Computed values

Na2CuH3 (space group Cmce), Zn on Cu's site / DFT-HSE06 / (+1/-1) thermodynamic transition level above the valence band edge 2.57 eV / (+1/-1) thermodynamic transition level below the conduction band edge 1.08 eV
Rb3Sr2NpSe6 (space group C2/m) / r2SCAN+rVV10 / energy above the convex hull 25 meV per atom / E_coh 4.05 eV atom⁻¹ / theoretical density 4.83 g cm⁻³ / SOC-corrected formation energy -1.762 eV atom⁻¹
CaIn2S4 (space group Cccm), In on Ca's site / DD-RSH-CAM / (+1/0) thermodynamic transition level above the valence band edge 1.87 eV / (+1/0) thermodynamic transition level below the conduction band edge 1.72 eV / (0/-1) thermodynamic transition level above the valence band edge 1.95 eV / (0/-1) thermodynamic transition level below the conduction band edge 1.64 eV
tetragonal Hf2CoPdCu2Al2 (space group P-4m2) / DFT-r2SCAN / V_zz(Hf) 1.03 ×10²¹ V/m² / Hf quadrupolar asymmetry parameter η_Q 0.81 / Hf quadrupolar coupling magnitude 83.8 MHz / highest zero-field quadrupole resonance frequency of the Hf nuclei 16.7 MHz / V_zz(Co) 0.34 ×10²¹ V/m² / Co quadrupolar asymmetry parameter η_Q 0.15
orthorhombic CsSmSiS4 (space group P212121), Sm-site Mg, growth conditions most conducive to defect formation / r2SCAN+rVV10 with HSE06 band edges / E_f(q = +1, E_F = E_VBM) -0.01 eV / E_f(q = 0, E_F = E_VBM) 1.29 eV / E_f(q = -1, E_F = E_VBM) 2.26 eV
orthorhombic LaSc2Ge3 (space group Cmcm) / DFT-r2SCAN / formation energy from the elements -0.81 eV atom⁻¹
monoclinic Sc2CuAs (space group P21/m) / DFT-r2SCAN / C_abs/V of a small sphere in water (400–700 nm) 15 μm²/μm³ / C_abs/V of a small sphere in water (700–1350 nm) 8.7 μm²/μm³
P63/mmc WB2(0001) on P63/mmc Ru(10-11), fit 3 / r2SCAN+rVV10 / ideal work of separation 6.36 J/m² / minimum distance across the interface d_min 2.44 angstrom / Φ(WB2) − Φ(Ru) -0.110 eV
monoclinic CeTh5N6 (space group C2/m) / DFT-r2SCAN / formation energy from the elements -1.74 eV atom⁻¹
ScZr2Ir3 (space group P-3m1) / DFT-r2SCAN / color coordinate L* 66 / CIELAB a* 9 / CIELAB b* 0.00 / chroma C* 9
VTlF2, film with its surfaces parallel to the (11-20) planes, ca. 10 Å thick, in the ordered crystal's own setting, outermost Tl sites occupied by In / DFT-HSE06 / electron work function 3.04 eV
BiMg2ZnTe5 (space group P3m1), (0001) surface / rev-vdW-DF2 / surface energy σ 0.32 J/m²
trigonal La3CoAl2O9 (space group P-3m1) / DFT-HSE06 / computed minimum direct band gap 4.40 eV / computed electronic band gap E_g with SOC included 4.37 eV
Fr2AgGaF6 (space group Fm-3m), +1.5% biaxial strain in the (111) plane / PET-MAD-S 1.6 (machine-learned potential) / strain energy E_s 1.404 meV per atom / average in-plane stress (σ_xx + σ_yy)/2 (tensile > 0) 1.000 GPa
orthorhombic Na2PtSe2 (space group Cmc21) / HSE06+D3 / volume per atom 20.8 A^3/atom
ethylene glycol (C2H6O2) / r2SCAN+rVV10 / formation energy from the elements -0.55 eV atom⁻¹
monoclinic K2CoO2 (space group P21/c) / r2SCAN+U / number of 3p electrons per potassium atom in filled states 5.9 / mean energy of the filled potassium 3p states measured from the valence band edge -13.08 eV / number of 3d electrons per cobalt atom in filled states 7.2 / mean energy of the filled cobalt 3d states measured from the valence band edge -2.94 eV / number of 2p electrons per oxygen atom in filled states 5.2 / mean energy of the filled oxygen 2p states measured from the valence band edge -2.06 eV
trigonal Ba2NiFe10Sn2O22 (space group P-3m1) / DFT-HSE06 / computed band gap 2.73 eV
orthorhombic Ti2Rh (001) (space group Cmcm), 8.7 Å thick layer / r2SCAN+D3(BJ)-ATM / computed band gap 0.00 eV [observed: bulk Ti2Rh (phase not stated): band gap = 0 eV (a metal, no gap)]
Fr2EuH4 (space group I4/mmm) / r2SCAN+rVV10 shifted to the HSE06 gap / computed offset of the absorption onset above the band gap 0.00 eV / energy at which direct absorption first reaches 10 per micrometre 1.84 eV / α at 589 nm (direct transitions only) 8.6 per μm / ideal solar cell efficiency for a 0.5 μm thick absorber with direct absorption only 26.4 %
orthorhombic ZrMoSi (space group Pnma) / DFT-r2SCAN / interband contribution to ε_2 at 0.5 eV 70 / interband contribution to ε_2 at 0.75 eV 43 / interband contribution to ε_2 at 1 eV 33 / interband contribution to ε_2 at 1.25 eV 26 / interband contribution to ε_2 at 1.5 eV 24 / interband contribution to ε_2 at 2 eV 24
FrLuS2 (space group P63/mmc), on the lattice of FrLuSe2 / DFT-r2SCAN / static dielectric constant κ 16.1
ordered Hf0.5Zr0.5O2 (space group Pc), Hf-site Ti neighboring Hf-site Sc, alloy with ordered site occupancy / PBE0 (remark: the host may rearrange around Sc_Hf–Ti_Hf(+1)) / pairing energy (Sc(Hf)⁰ + Ti(Hf)⁺¹ -> (Sc(Hf)–Ti(Hf))⁺¹, positive means attraction) 0.10 eV
NbMoAl6 (space group P4/mmm) / DFT-r2SCAN / reflectance (λ = 450 nm) 54 % / reflectance (λ = 550 nm) 52 % / reflectance (λ = 633 nm) 52 % / reflectance (λ = 650 nm) 52 %